Calculated properties

Crystal & Symmetry & Functional & Remark & Result \\
\hline
tetragonal MnCrGeO$_{6}$ & P4$_{2}$nm & r²SCAN+U shifted to the HSE06 gap & - & refractive index at 589 nm (E ⊥ c) 2.90; refractive index n$_{c}$ at 589 nm 3.02 \\
I-42d CdSiAs2(110) on I-42d AgGaSe2(110), fit 3 & - & HSE & this method missed its lab check & E$_{v}$(film) - E$_{v}$(substrate) 0.48 eV; E$_{c}$(film) - E$_{c}$(substrate) 0.54 eV \\